When Zr4Ti2BSb2 (Amm2) is calculated with PET-OMat-S (machine-learned potential), the transverse acoustic velocity v_T in polycrystalline form is 3.197 km/s and the elastic-constant Debye temperature T_D is 393.0 K.
We ran GGA-PBEsol on AgMnBr₃ (No. 12) and found that its transverse acoustic velocity v_T in polycrystalline form is 1.270 km/s and its elastic-constant Debye temperature T_D is 143.7 K.
We ran GGA-PBEsol on ZnAlAsO (No. 29) and found that its transverse acoustic velocity v_T in polycrystalline form is 2.705 km/s and its elastic-constant Debye temperature T_D is 356.2 K.
We ran r²SCAN on MoPt2-type VPt₂ (No. 71) and found that its transverse acoustic velocity v_T in polycrystalline form is 2.692 km/s and its elastic-constant Debye temperature T_D is 368.0 K.
We ran PET-OMat-S (machine-learned potential) on FeMn₃Co₂Pt₄ (No. 38) (remark: not the ground state) and found that its transverse acoustic velocity v_T in polycrystalline form is 1.510 km/s and its elastic-constant Debye temperature T_D is 211.6 K.
When Rb₂KInI₃Br (No. 6) is calculated with PET-OMat-S (machine-learned potential), the transverse acoustic velocity v_T in polycrystalline form is 1.216 km/s and the elastic-constant Debye temperature T_D is 112.0 K.
We ran SevenNet-0 (machine-learned potential) on MgSiAsP (No. 5) (C2 atomic arrangement) and found that its transverse acoustic velocity v_T in polycrystalline form is 2.744 km/s and its elastic-constant Debye temperature T_D is 324.7 K.
When Sc6Ir3RuTl2 (I4mm) is calculated with PET-OMat-S (machine-learned potential), the transverse acoustic velocity v_T in polycrystalline form is 2.263 km/s and the elastic-constant Debye temperature T_D is 280.6 K.